Calculated properties

At the r2SCAN+U level, ZnMn<sub>3</sub>Nb<sub>2</sub>O<sub>9</sub> (space group P3c1) shows a saturation magnetisation μ_0M_s of 0.34 T. According to r2SCAN+rVV10, KAgNpBr<sub>6</sub> (space group P-31c) has a saturation magnetisation μ_0M_s of 0.11 T. According to r2SCAN+U, Ba5Mn3O12Cl (space group P63/m) has a saturation magnetisation μ_0M_s of 0.063 T. According to r2SCAN, Ca<sub>6</sub>GeSi<sub>2</sub> (space group Immm) has a saturation magnetisation μ_0M_s of 0.084 T and an electron spin polarisation at ε<sub>F</sub> of -58 %.